Within GGA-PBEsol, TiO2-II (space group Pbcn) is found to have a cell volume (Z = 4) of 122.0 Å³ and a volume per atom of 10.17 Å³.
Within r2SCAN+SOC, HfNb2Au (space group P4/mmm) is found to have a volume of the unit cell of 74.80 Å³ and a number of atoms in the cell of 4.
Hf3ZrO8 (space group Amm2) was studied in PET-OMAD-S+D3(BJ) (machine-learned potential), where its unit cell volume equals 257.0 Å³ and its number of formula units Z equals 2.
Within r²SCAN, ZnBeSi2N4 (space group P21) is found to have a cell volume of 149.1 Å³, a number of atoms in the cell of 16 and a volume per atom of 9.320 Å³.
CsRbS3 (space group Cmc21) was studied in r²SCAN, where its unit cell volume equals 654.0 Å³ and its number of atoms in the cell equals 20.
C6H9BrN2Se2 (space group C2/c) was studied in MACE-MPA-0+D3(BJ) (machine-learned potential), where its unit-cell volume (Z = 8) equals 2053 Å³.
Within r²SCAN, Cu2GeSe3 (space group R3) is found to have a unit cell volume (hexagonal axes, Z = 6) of 785.2 Å³.
Within DFT-LDA, Sr4MgZnAl2In4 (space group P1) is found to have a unit-cell volume of 311.6 Å³ and a number of atoms in the cell of 12.